Simulation summary

compound  space group  method  result
Ca2CoCu3Ge4  P-4m2  DFT-r2SCAN  elastic modulus c11 137 GPa; elastic modulus c12 45.6 GPa; elastic modulus c13 66.3 GPa; elastic modulus c33 139 GPa; elastic modulus c44 41.6 GPa; elastic modulus c66 44.0 GPa
Ca2RhIn8  P4/mmm  DFT-r2SCAN  elastic modulus c11 100 GPa; elastic modulus c12 30.0 GPa; elastic modulus c13 36.0 GPa; elastic modulus c33 87.5 GPa; elastic modulus c44 34.9 GPa; elastic modulus c66 29.8 GPa
Mg2PtO4  Imma  DFT-r2SCAN  elastic modulus c44 76.6 GPa; elastic modulus c55 68.8 GPa; elastic modulus c66 45.0 GPa
ZnAu2(CN)8·8H2O  P-1  r2SCAN+rVV10  elastic modulus c45 -2.2 GPa; elastic modulus c46 -0.3 GPa; elastic modulus c56 0.1 GPa